Calculations on BaLaAuSi3 (barium lanthanum gold silicide) (space group Fmmm, No. 69) with r2SCAN yield an imaginary part of the interband dielectric function at 0.5 eV of 27, an imaginary part of the interband dielectric function at 0.75 eV of 16, an imaginary part of the interband dielectric function at 1 eV of 15, an imaginary part of the interband dielectric function at 1.25 eV of 16, an imaginary part of the interband dielectric function at 1.5 eV of 15 and an imaginary part of the interband dielectric function at 2 eV of 19.
With HSE06 with spin–orbit coupling, we obtain for AlTi4N3 (aluminum titanium nitride) (space group P6_3/mmc, No. 194) a ni at 300 K of 4.5e+20 cm^-3, a ni at 600 K of 5.8e+20 cm^-3 and a ni at 900 K of 8e+20 cm^-3.
Calculations on CsLiSO3·2H2O (space group Cm, No. 8) with r2SCAN yield a refractive index for light polarized at θ = 27° from z and φ = 0° from x of 1.534, a refractive index for light polarized at θ = 63° from z and φ = 180° from x of 1.548 and an index of refraction for b-polarized light of 1.554.
With r2SCAN, we obtain for Mn3RhS6 (space group R-3) a ρλ product along the least favorable axis of 54.7 ×10⁻¹⁶ Ω m².